Calculations on Si4C3Ge in I-42m with vdW-DF3-opt2 yield a volume of the conventional unit cell (16 atoms) of 202.4 Å³. Calculations on CaMgAgGa in No. 216 with MS2 yield a volume of the conventional unit cell of 338.1 Å³ and a number of atoms in the cell of 16. With DFT-PBEsol, we obtain for LaPu2B6C3 in No. 166 (remark: not the ground state) a volume of the conventional unit cell (hexagonal axes, 36 atoms) of 410.7 Å³ and a volume per atom of 11.41 Å³. With r2SCAN+rVV10, we obtain for Ca3HfSn2N6 in P-3m1 a volume of the conventional unit cell of 155.2 Å³ and a number of atoms in the cell of 12. With DFT-r2SCAN, we obtain for Ni6GeAs in No. 123 a volume of the conventional unit cell (8 atoms) of 88.72 Å³. Calculations on Ag2CaGeCl6 in No. 146 with DFT-r2SCAN yield a volume of the conventional unit cell (hexagonal axes) of 756.2 Å³, a number of atoms in the cell of 30 and a volume per atom of 25.21 Å³. Calculations on Ti4ZnInO2 in No. 187 with vdW-DF3-opt1 yield a volume of the conventional unit cell (8 atoms) of 107.2 Å³. With DFT-PBE, we obtain for titanium monosilicide in No. 65 a volume of the conventional unit cell of 58.57 Å³, a number of atoms in the cell of 4 and a volume per atom of 14.64 Å³. Calculations on Tl2MgGeS4 in No. 121 with DFT-r2SCAN yield a volume of the conventional unit cell of 394.2 Å³, a number of formula units Z of 2 and a volume per atom of 24.64 Å³. With DFT-r2SCAN, we obtain for TaAlPt4 in No. 216 a volume of the conventional unit cell of 393.9 Å³ and a number of formula units Z of 4. Calculations on LuCuSi in No. 194 with DFT-PBEsol yield a volume of the conventional unit cell (6 atoms) of 101.3 Å³ and a volume per atom of 16.88 Å³. Calculations on KSrMg4 in F-43m with DFT-r2SCAN yield a volume of the conventional unit cell (24 atoms) of 780.0 Å³ and a volume per atom of 32.50 Å³. Calculations on Ca6SiGeO2 in No. 225 with r2SCAN+rVV10 yield a volume of the conventional unit cell of 822.5 Å³ and a number of formula units Z of 4. With PET-MAD-S 1.6 (machine-learned potential), we obtain for TiMoN2 in No. 25 a volume of the conventional unit cell of 39.29 Å³, a number of atoms in the cell of 4 and a volume per atom of 9.822 Å³. Calculations on La2Y2ScAl3O12 in No. 81 with MACE-MPA-0+D3(BJ) (machine-learned potential) yield a volume of the conventional unit cell (20 atoms) of 222.0 Å³. Calculations on double perovskite La2CoIrO6 with DFT-HSE06 yield a volume of the conventional unit cell of 250.0 Å³ and a number of atoms in the cell of 20.